Formula  Space group  Theory  Volume of the conventional unit cell (Z = 2) [Å³]
trigonal Pb3C2Ge  P3m1  PET-OMAD-S (machine-learned potential)  264.3